Simulation summary

| Compound | Symmetry | Case | Theory | Remark | Result |
|---|---|---|---|---|---|
| Al(100)/ZnAl2Se4(100) interface | - | - | r2SCAN+rVV10 with HSE06 band edges | this method failed a lab check: a barrier's change between two metals on one substrate | n-type Schottky barrier 1.51 eV; p-type Schottky barrier 1.72 eV |
| Cs2AsTe3 | P21/c | - | r2SCAN+rVV10 | - | electron occupation of the 5s subshell per tellurium atom 1.9; centroid of the occupied Te 5s PDOS (E_VBM = 0) -10.45 eV; electron occupation of the 5p subshell per tellurium atom 4.5; centroid of the occupied Te 5p PDOS (E_VBM = 0) -1.86 eV |
| Ba2CuSi | Amm2, #38 | - | DFT (r2SCAN) | - | C_abs/V of a small sphere in water (400–700 nm) 17 μm²/μm³; C_abs/V of a small sphere in water (700–1350 nm) 6.3 μm²/μm³ |
| BaHgSn | P63/mmc, #194 | - | DFT (r2SCAN) | - | electron occupation of the 5p subshell per tin atom 4.0; normalized first moment of the occupied Sn 5p projected density of states about EF -1.91 eV |
| lanthanum monosilicate (La2SiO5) | P21/c, #14 | interstitial H atom | r2SCAN with HSE06 band edges | further charges may be stable | (-/+) CTL above the VBM 3.88 eV; (-/+) CTL below the CBM 2.35 eV |
| Ta4C2SbAs | P-6m2 | (11-20) surface, 6.6 Å film | SevenNet-0 (machine-learned potential) | - | surface formation energy 1.6 J m⁻² |
| AlGa2N2P | Imm2 | - | SevenNet-l3i5 (machine-learned potential) | - | Debye characteristic temperature from elastic data 454.7 K |
| Gd2BiI2 | P-3m1, #164 | - | r2SCAN+rVV10 | - | density of states at the Fermi energy including spin-orbit interaction 0.42 per eV per atom |
| Y2In3Si | Pmm2 | - | DFT (r2SCAN) | - | color coordinate L* 81; CIE a* 0.00; yellowness (b*) 2; CIELAB chroma C* 2 |
| amorphous barium hafnium tantalum oxide (Hf/(Ba+Hf+Ta) = 0.27, Ta/(Ba+Hf+Ta) = 0.23) | - | - | r2SCAN+rVV10 | a learned potential made the glass; this method failed its lab check; its conductivities tend to be low | diffuson thermal conductivity (Allen-Feldman) at 300 K 0.489 W/mK; Dth at 300 K 0.253 mm²/s |
| Y10Ta4O25 | Pm, #6 | - | DFT (r2SCAN) | - | CBM effective mass 1.40 m_0 |
| BaAs | P-62m, #189 | - | r2SCAN+rVV10 and r2SCAN | signs depend on the cell's orientation | piezoelectric charge constant (d11) -2.6 pC/N |